Calculated properties

Formula & Symmetry & System & Theory & Remark & Result \\
\hline
MgAu2Zn2Ga2 & C2/m & - & DFT (r2SCAN) & - & incompressibility 88 GPa \\
C13H11N3O2S & P-1 & - & r2SCAN+rVV10 & - & energy above the convex hull 292 meV/atom; atomisation energy per atom 5.03 eV per atom; D$_{calc}$ 1.54 g/cc \\
KV$_2$SbO$_8$ & Pnma & - & r2SCAN shifted to the HSE06 gap & - & static refractive index n(0) 1.91; clamped-ion dielectric permittivity ε(∞) 3.64; real refractive index (589 nm) 1.96; long-wavelength birefringence 0.078; double refraction for 589 nm light 0.082; V$_d$ 26 \\
BaSe3 & P-421m & Sb on Se's site, site 2c at 0 0.5 0.17 & hybrid DFT (HSE06) & - & E(+/0) - E$_{VBM}$ 0.51 eV; E$_{CBM}$ - E(+/0) 1.40 eV; E(0/−) - E$_{VBM}$ 0.95 eV; E$_{CBM}$ - E(0/−) 0.96 eV \\
Ca$_2$LuSbO$_6$ & C2/m & - & DFT (r2SCAN) & - & m$_h$* (15° from a*) 1.8 m_e; m$_h$* (∥ b) 1.9 m_e; hole effective mass at 15 degrees from the crystallographic c direction 4.8 m_e \\
CaPd$_2$As$_2$ & P4/nmm & - & DFT (r2SCAN) & - & interband contribution to ε$_2$ at 3 eV 6.3; interband contribution to ε$_2$ at 5 eV 6.4 \\
V$_4$Mo & R$\bar{3}$m & - & DFT (r2SCAN) & - & bulk modulus −V(∂P/∂V) 187 GPa \\
NbO(AsO$_4$) & P2$_1$2$_1$2$_1$ & - & G₀W₀@r2SCAN (with r2SCAN's spin-orbit coupling added) & - & theoretical lowest direct G₀W₀ quasiparticle gap including SOC 4.81 eV; smallest vertical gap minus band gap by single-shot GW including spin-orbit effects 0.00 eV \\
amorphous Si$_{0.89}$Ba$_{0.11}$O$_{1.89}$ & - & - & r2SCAN+rVV10 & a learned potential made the glass & Cahill-Pohl minimum thermal conductivity at room temperature 0.88 W m⁻¹ K⁻¹; κ$_{min}$ (Cahill-Pohl, high-T limit) 0.97 W m⁻¹ K⁻¹; v$_L$ 4.78 km s⁻¹; transverse speed of sound 2.90 km s⁻¹ \\
Ag$_2$NpI$_8$ & C2/m & - & r2SCAN+rVV10 & - & formation energy per atom -0.58 eV per atom \\
Hg$_3$BeSe$_4$ & I$\bar{4}$2m & - & r2SCAN+rVV10 & - & average volume of mercury atoms by Bader partitioning 26.2 Å3; average volume of beryllium atoms by Bader partitioning 2.4 Å3; average volume of selenium atoms by Bader partitioning 30.4 Å3 \\
MgZrN$_2$ & R$\bar{3}$m & Zr-site Ni (NiZr) & hybrid DFT (HSE06) & further charges may be stable & E(0/−) - E$_{VBM}$ 0.44 eV; E$_{CBM}$ - E(0/−) 1.60 eV; E(−/2−) - E$_{VBM}$ 0.51 eV; E$_{CBM}$ - E(−/2−) 1.53 eV \\
Sc$_2$Ni$_3$Ru & R$\bar{3}$m & - & DFT (r2SCAN) & - & absorption cross section per particle volume (C$_{abs}$/V) for a small sphere immersed in water, 400 to 700 nm 14 μm²/μm³; absorption cross section per particle volume (C$_{abs}$/V) for a small sphere immersed in water, 700 to 1350 nm 3.6 μm²/μm³ \\
Na2MgPuS4 & P2/m & - & DFT (r2SCAN) & - & Pu-projected spin moment magnitude from a calculation with spin-orbit coupling 3.75 μB \\
BiAuTe & P3m1 & - & r2SCAN+rVV10 & - & optical dielectric constant (real part, 633 nm) -33; Im(ε) at 633 nm 26 \\
ZnGa$_2$Se$_2$S$_2$ & C2 & electrons as charge carriers & r2SCAN + spin-orbit coupling & - & maximum PF/τ at room temperature with a Seebeck coefficient of at least 100 μV/K in magnitude 1.8 ×10¹⁰ W/(m K² s); maximum PF/τ at 600 K with a Seebeck coefficient of at least 100 μV/K in magnitude 5.1 ×10¹⁰ W/(m K² s); maximum PF/τ at 900 K with a Seebeck coefficient of at least 100 μV/K in magnitude 20 ×10¹⁰ W/(m K² s) \\
MgC$_2$ & P4$_2$/mnm & Mg-site Au (AuMg), doped with 12.5% gold & BEEF-vdW & - & net magnetic moment of the simulation cell (spin only) 0.956 μB; maximum atom-resolved spin moment 0.396 μB \\
GdMoO$_4$ (101) & I4$_1$/amd & Gd termination above 2 O & r2SCAN+U & - & vertical relaxation of surface gadolinium (negative towards the centre of the slab) -0.42 Å \\
SrMnSbO$_6$ & P312 & - & r2SCAN+U & - & elastic shear modulus 32.2 GPa; Young's modulus of elasticity 87.4 GPa; Poisson ratio 0.36; D$_{calc}$ 4.86 g/cc; bulk modulus −V(∂P/∂V) 93.9 GPa; A^U 2.1 \\
Sr$_2$MgSb$_2$ & Cmc2$_1$ & - & HSE06 + spin-orbit coupling & - & undoped thermopower at 600 K with ∇T along a -680 μV/K; undoped thermopower at 900 K with ∇T along a -482 μV/K; thermoelectric power of the undoped crystal parallel to the c axis at 600 K 136 μV/K; thermoelectric power of the undoped crystal parallel to the c axis at 900 K 81 μV/K \\
CoMn$_3$O$_8$ & R$\bar{3}$m & - & r2SCAN+U & - & mean atoms-in-molecules (AIM) charge on Co 1.66 e; mean atoms-in-molecules (AIM) charge on Mn 1.99 e; mean atoms-in-molecules (AIM) charge on O -0.95 e \\
CeRh$_3$B (110) & Pm$\bar{3}$m & half a plane of Rh termination above CeRhB & DFT (r2SCAN) & - & vertical relaxation of surface rhodium (negative towards the centre of the slab) -0.28 Å \\
CaI$_2$ & P$\bar{3}$m1 & - & vdW-DF3-opt2 & - & volume per atom 39.3 Å3/atom \\
LiYAuGa & F$\bar{4}$3m & - & DFT (PBEsol) & - & lowest q = 0 optical phonon frequency ν$_{opt}$ (minus sign if imaginary) 85.39 cm^-1 \\
K$_2$Te & Fm$\bar{3}$m & - & hybrid DFT (HSE06) & - & theoretical band gap 2.92 eV \\
RbYTe2O8 & C2/c & - & r2SCAN + spin-orbit coupling & - & spin-splitting energy ΔE (VB) 0.00 meV; VB spin-splitting coefficient α 0.00 eV Å; conduction-band spin splitting 0.00 meV; CB spin-splitting coefficient α 0.00 eV Å \\
epsilon-Ti$_2$N & - & T = 600 K & DFT (r2SCAN) & metallic, and in good metals electrons carry most of the heat; by r2SCAN, their part is 32 W/(m K) at 300 K; the lattice part leaves out scattering by electrons, so may be too high & lattice contribution to the thermal conductivity parallel to a 24 W m⁻¹ K⁻¹; b-axis lattice thermal conductivity 24 W m⁻¹ K⁻¹; c-axis lattice thermal conductivity 30 W m⁻¹ K⁻¹ \\
SrCa$_3$Ru$_2$O$_8$ & Iba2 & - & DFT (r2SCAN) & - & spontaneous magnetization 0.26 T; spin polarization P at the Fermi energy -100 % \\
ZnHfO$_3$ & R3c & - & hybrid DFT (HSE06) & - & theoretical E$_g$^dir 5.38 eV; theoretical SOC-corrected band gap 5.38 eV \\
FeGa2Al6 & - & (10-10) film, about 12 Å thick (on the ordered crystal's own axes) & SOGGA & - & theoretical band gap 0.00 eV \\
La$_2$IrAu$_3$Ga$_4$ & P$\bar{4}$m2 & - & DFT (r2SCAN) & - & gold 5d occupation number per atom 9.5; gold 5d band centre (filled states only, Fermi level at zero) -5.38 eV; gallium 4s occupation number per atom 1.2; gallium 4s band centre (filled states only, Fermi level at zero) -6.74 eV; gallium 4p occupation number per atom 2.3; gallium 4p band centre (filled states only, Fermi level at zero) -3.19 eV \\
Ir$_3$Mg & Cmmm & - & PET-MAD-S 1.6 (machine-learned potential) & - & lowest q = 0 optical phonon frequency ν$_{opt}$ (minus sign if imaginary) 32.96 cm^-1 \\